First-principles data

[r²SCAN] MgLu (space group Pm-3m, #221): cell volume V (Z = 1) = 51.42 Å³